First-principles data

* gittinsite (CaZrSi2O7), Sb_Si defect, site fraction 1/6: TASK computed widest gap near the Fermi level 2.208 eV, computed gap between filled and empty levels 1.412 eV